DFT results

ZrPt6Zn [No. 123] by r²SCAN -> unit-cell volume 124.1 Å³, number of atoms in the cell 8
CeTiGe [No. 139] by r²SCAN (remark: doubtful) -> unit-cell volume 275.0 Å³, number of atoms in the cell 12
Ca3Nd2Ir3O12 [No. 189] by PBE -> unit-cell volume 257.0 Å³, number of atoms in the cell 20
GaAlO3 [Cm] by MACE-MPA-0 (machine-learned potential) -> unit-cell volume 205.6 Å³, number of atoms in the cell 20, volume per atom 10.28 Å³
Mg6CdZnS8 [No. 65] by revPBE+D3 -> unit-cell volume 578.8 Å³, number of atoms in the cell 32
Ga2Al2As3P [No. 42] by PW91 -> unit-cell volume 735.6 Å³, number of atoms in the cell 32
InAl4N5 [I4/m] by LDA -> unit-cell volume (20 atoms) 180.9 Å³
YVO4 [I41/amd] by LDA -> unit-cell volume (Z = 4) 303.1 Å³
La4Co2PdAuC2 [No. 139] by r²SCAN -> unit-cell volume 413.0 Å³, number of formula units Z 2
ScGa2BP4 [No. 6] by PBE -> unit-cell volume (8 atoms) 156.6 Å³
N2S3O5 [No. 14] by r2SCAN+rVV10 -> unit-cell volume (Z = 4) 556.4 Å³
SnSiGe2O8 [No. 71] by r²SCAN -> unit-cell volume (24 atoms) 231.2 Å³
InSbSSe2 [No. 156] by r2SCAN+D3(BJ) -> unit-cell volume 126.7 Å³, number of atoms in the cell 5, volume per atom 25.34 Å³
Ba2Eu2InGa3Al4 [No. 107] by r²SCAN -> unit-cell volume 644.9 Å³, number of formula units Z 2
Cs2ThBr2I4 [No. 12] by r2SCAN+D3(BJ)-ATM+SOC -> unit-cell volume 810.8 Å³, number of atoms in the cell 18, volume per atom 45.05 Å³
Ga4P3Sb [No. 215] by PET-MAD-S 1.6 (machine-learned potential) -> unit-cell volume 177.9 Å³, number of formula units Z 1, volume per atom 22.23 Å³
FeThI5Cl [No. 1] by r2SCAN+U -> unit-cell volume (Z = 1) 347.9 Å³
WReS2Te2 [No. 187] by PBE+D3(BJ) -> unit-cell volume 119.1 Å³, number of atoms in the cell 6
PtSnS [No. 29] by r²SCAN -> unit-cell volume (12 atoms) 233.9 Å³
LaCuSnS3 [No. 62] by r²SCAN -> unit-cell volume 533.8 Å³, number of formula units Z 4
YMn3B2 [No. 191] by PBE -> unit-cell volume (Z = 1) 71.16 Å³
MgS [No. 65] by r2SCAN+rVV10 -> unit-cell volume 372.2 Å³, number of formula units Z 10
ThNF [No. 166] by r2SCAN+D3(BJ) -> unit-cell volume (hexagonal axes) 280.9 Å³, number of formula units Z 6
Sc6BiSbPS3 [C2] by PET-OMAD-S (machine-learned potential) -> unit-cell volume (24 atoms) 477.7 Å³, volume per atom 19.90 Å³
CsAg2PuBr6 [P-1] by r2SCAN+U -> unit-cell volume (20 atoms) 755.8 Å³
AgSbTe2 [No. 160] by r2SCAN+rVV10 -> unit-cell volume (hexagonal axes, 12 atoms) 377.4 Å³
MgHfSb [Fmmm] by PET-OMat-S (machine-learned potential) -> unit-cell volume 557.0 Å³, number of atoms in the cell 24, volume per atom 23.21 Å³
half-Heusler HfRhBi by PBE -> unit-cell volume (Z = 4) 265.3 Å³
Mn4Co8Ga3Ge [R-3m] by r²SCAN -> unit-cell volume (hexagonal axes) 549.1 Å³, number of formula units Z 3
B4As3P [No. 215] by MACE-MPA-0 (machine-learned potential) -> unit-cell volume (Z = 1) 106.3 Å³
VMn2Si2P10 [No. 15] by PBE -> unit-cell volume 885.6 Å³, number of atoms in the cell 60
RuZn [No. 129] by r²SCAN -> unit-cell volume (Z = 2) 54.00 Å³